Crystal; Space group; Functional; Result
C2H8ONI; P-1, no. 2; r2SCAN+rVV10; "average C vibrational frequency ωav 818 cm-1; average H vibrational frequency ωav 1720 cm-1; average O vibrational frequency ωav 437 cm-1; average N vibrational frequency ωav 699 cm-1; average I vibrational frequency ωav 57 cm-1"
Zr4SiN2; Cmcm; r2SCAN meta-GGA; "average Zr vibrational frequency ωav 187 cm-1; average Si vibrational frequency ωav 310 cm-1; average N vibrational frequency ωav 447 cm-1"